Formula, Space group, Method, Result
Ni3GaGe2Si3, Imm2, revTPSS, unit cell volume 249.5 Å³; number of formula units Z 2
Na7Sb6S13, R-3, r2SCAN+rVV10, "unit cell volume (hexagonal axes, Z = 3) 1750 Å³"
Ag₂Cu₃AuSn₂, "Pm, no. 6", LDA, unit cell volume (8 atoms) 125.1 Å³; volume per atom 15.64 Å³
Ag₂MgSiSe₃S, "Cm, no. 8", r²SCAN, unit cell volume (Z = 2) 387.0 Å³; volume per atom 24.19 Å³
InS, Pnnm, PBE, unit cell volume 208.8 Å³; number of formula units Z 4; volume per atom 26.10 Å³
AuCuMg₂Si₂, "F222, no. 22", PBEsol, unit cell volume (Z = 4) 390.0 Å³; volume per atom 16.25 Å³
SnSi₅, "I-4m2, no. 119", PBEsol, unit cell volume 265.6 Å³; number of atoms in the cell 12
InGaN2, P-4m2, GFN1-xTB (tight binding), unit cell volume 59.33 Å³; number of atoms in the cell 4
famatinite Cu3SbS4, I-42m, HSE06, unit cell volume 315.2 Å³; number of formula units Z 2
PdSn₄, "Ccce, no. 68", revPBE, unit cell volume 517.5 Å³; number of atoms in the cell 20
zinc germanium diphosphide (ZnGeP₂), "R3m, no. 160", PET-OMAD-S (machine-learned potential), "unit cell volume (hexagonal axes, 12 atoms) 238.1 Å³"
Cu₈Hg₄AuSi₃Te₈Se₈, "C2, no. 5", r2SCAN+rVV10, unit cell volume (64 atoms) 1596 Å³; volume per atom 24.94 Å³
Al₂NP, "P3m1, no. 156", MACE-MPA-0 (machine-learned potential), unit cell volume (Z = 1) 60.80 Å³
gallium(III) iodate (Ga(IO₃)₃), "P6₃, no. 173", r2SCAN+rVV10, unit cell volume (Z = 2) 369.7 Å³
magnesium hexafluorostannate (MgSnF₆), "Fm-3m, no. 225", r2SCAN0, unit cell volume (32 atoms) 479.0 Å³
YAlSi, P4/nmm, r²SCAN, unit cell volume (6 atoms) 117.0 Å³